Computed values

Zr3Rh (Cmcm) by r²SCAN -> superconducting gap Δ 1.0 meV, superconducting gap spread 53 %, London penetration depth λL 87 nm, coherence length in the superconducting state 31 nm, Sommerfeld constant γ including the electron-phonon factor (1 + λ) 18 mJ/(K² mol of formula units), sum of the spin-up and spin-down DOS at the Fermi energy 1.03 per eV per atom; vs experimental value: Zr3Rh (amorphous): Sommerfeld coefficient 6.5 ×10⁻⁴ k_B/K per atom (specific heat)